Simulation summary

r2SCAN run on cubic Gd2HgS4 (gadolinium mercury sulfide) (Fd-3m, #227) (remark: the magnetic order is undecided) finished: magnetic moment = 0.00 μB per formula unit
r2SCAN run on monoclinic NiRhSb2Te2 (Pm, #6) finished: net magnetic moment = 0.00 μB/formula unit
r²SCAN+rVV10 run on monoclinic LiBeN (lithium beryllium nitride) (P21/c, #14) finished: total spin moment per formula unit = 0.00 μB
r²SCAN+rVV10 run on monoclinic PdGaGe2Ir2Te3 (P21/c, #14) finished: total spin moment = 0.00 μB per formula unit
r²SCAN+rVV10 run on Li2CrSe2 (P-4m2) (remark: another spin order may be lower) finished: magnetic moment per formula unit = 4.0 μB
rev-vdW-DF2 run on infinite-layer CaCuO2 finished: net magnetic moment = 0.00 μB per formula unit
r2SCAN run on hexagonal CrN (chromium nitride) (P63/mmc, #194) finished: net magnetic moment per formula unit = 0.00 μB
r2SCAN run on orthorhombic LiNdTi2O6 (lithium neodymium titanium oxide) (Pmc21, #26) (remark: 4f moments left out) finished: magnetic moment = 0.00 μB/formula unit